We ran r2SCAN+U on RbFe2F6 [Pnma] and found that its maximum altermagnetic spin splitting is 0.00 eV, its mean altermagnetic spin-splitting energy ⟨ΔE⟩ is 0.001 eV and its energy of the lowest non-altermagnetic order relative to the lowest altermagnetic order is 2.6 meV per magnetic atom.
We ran r2SCAN+U on barium cerium manganese oxide (Ba2CeMnO5) [Pnma] and found that its maximum altermagnetic spin splitting is 0.01 eV, its mean altermagnetic spin-splitting energy ⟨ΔE⟩ is 0.003 eV and its energy of the lowest non-altermagnetic order relative to the lowest altermagnetic order is 1.0 meV per magnetic atom.